{"compound": "Ca4Te3S", "space_group": "P4/mmm", "method": "r2SCAN+rVV10", "total magnetic moment per formula unit [μB]": 0.00}
{"compound": "CuFe2O2(PO4)2", "space_group": "P21/c", "method": "r2SCAN+U", "total magnetic moment per formula unit [μB]": 0.00}
{"compound": "F6Hg3Si", "space_group": "#12", "method": "rev-vdW-DF2", "total magnetic moment per formula unit [μB]": 0.00}
{"compound": "PuIr2Si2", "space_group": "P4/nmm", "method": "optB86b-vdW+SOC", "remark": "not the ground state", "total magnetic moment per formula unit [μB]": 4.42}